{"compound": "TiCuSi", "space_group": "Pnma", "method": "r2SCAN meta-GGA", "room-temperature resistivity [μΩ-cm]": 43}